PET-OMAD-S (machine-learned potential) run on TlHgSbBr6 (P312) finished: cell volume = 315.2 Å³, number of atoms in the cell = 9
r²SCAN run on TiMo2AlC2 (P63/mmc) finished: unit cell volume = 144.8 Å³, number of atoms in the cell = 12
r²SCAN run on Sc2PtAu (Fm-3m) finished: cell volume V = 296.2 Å³, number of atoms in the cell = 16
r2SCAN+D3(BJ) run on Sr3Bi2S4Te2 (R-3m) finished: unit cell volume (hexagonal axes, 33 atoms) = 970.6 Å³, volume per atom = 29.41 Å³
HSEsol run on Ga5Sb3N6As2 (P3m1) (remark: doubtful: this method may have relaxed the cell to another structure than the given one) finished: conventional cell volume (Z = 1) = 263.1 Å³
r²SCAN run on Gd3Mg4Ag8 (Fm-3m) finished: unit cell volume = 2504 Å³, number of formula units Z = 8
r²SCAN run on Cs3Tl4Ca2Cl11 (Imm2) finished: conventional cell volume (40 atoms) = 1446 Å³
HSE run on PbB26O40 (C2) finished: unit cell volume (134 atoms) = 1576 Å³
SevenNet-0 (machine-learned potential) run on ordered MnS0.5Se0.5 (R-3m) finished: cell volume (hexagonal axes, 12 atoms) = 222.8 Å³
r²SCAN run on TiW3 (Immm) finished: cell volume V (8 atoms) = 126.7 Å³
vdW-DF-cx run on RuAl3 (P-3m1) finished: cell volume V (4 atoms) = 60.67 Å³
GGA-PBEsol run on BaVO3 (Cmmm) finished: unit-cell volume (Z = 2) = 118.2 Å³
GGA-PBEsol run on Mn2Sn (P4/nmm) (remark: doubtful) finished: conventional cell volume = 90.97 Å³, number of formula units Z = 2
r²SCAN run on Ga2AlAsSb2 (P3m1) finished: unit cell volume = 162.1 Å³, number of formula units Z = 1
GGA-PBEsol run on ZnAlSbTe (R3m) finished: unit cell volume (hexagonal axes, Z = 3) = 343.0 Å³
PET-OMat-S (machine-learned potential) run on NiRuSi4 (P4/mmm) finished: unit cell volume (Z = 1) = 85.73 Å³
MACE-MPA-0 (machine-learned potential) run on CdZnO2 (P3m1) finished: unit cell volume (4 atoms) = 58.34 Å³
SOGGA11 run on Ga7N3As3Sb (Imm2) finished: unit cell volume (Z = 2) = 502.4 Å³
HISS run on Ag2SnSTe2 (Cmc2_1) finished: unit cell volume = 722.5 Å³, number of atoms in the cell = 24
r2SCAN+rVV10 run on La2Zn2O5 (Pnma) finished: unit cell volume = 493.6 Å³, number of atoms in the cell = 36
SevenNet-l3i5 (machine-learned potential) run on CaCuS2 (P4/mmm) finished: conventional cell volume (Z = 1) = 80.23 Å³
GGA-PBE run on Ca2(BH4)3H (Pm) finished: unit cell volume = 174.4 Å³, number of formula units Z = 1, volume per atom = 9.690 Å³
revPBE0 run on BaSr2Sb2 (P-3m1) finished: unit-cell volume = 218.8 Å³, number of formula units Z = 1
r²SCAN run on Sc6Al2O (Fm-3m) finished: cell volume V (36 atoms) = 688.7 Å³
r²SCAN run on GdNi8BeSi4 (I4/mcm) finished: volume of the conventional unit cell (Z = 4) = 660.2 Å³, volume per atom = 11.79 Å³
GGA-PBEsol run on Zr3Pt (Cmcm) finished: unit-cell volume = 328.6 Å³, number of formula units Z = 4
HSE run on Pd2Cd5Au (Cmmm) finished: unit-cell volume = 294.6 Å³, number of formula units Z = 2, volume per atom = 18.41 Å³
r²SCAN run on Rh2AgSn (Fm-3m) finished: volume of the unit cell (16 atoms) = 253.8 Å³, volume per atom = 15.86 Å³
OFR2 run on ordered MgS0.4Te0.6 (I-4m2) finished: unit cell volume (20 atoms) = 561.0 Å³
vdW-DF-cx run on NH4AgCl4 (P-4) finished: cell volume V (10 atoms) = 187.0 Å³
r2SCAN+U run on BaBi4Cu3O12 (Im-3) finished: unit cell volume (40 atoms) = 541.6 Å³
PET-OMat-S (machine-learned potential) run on rock salt indium monoantimonide (Fm-3m) finished: conventional cell volume = 232.4 Å³, number of formula units Z = 4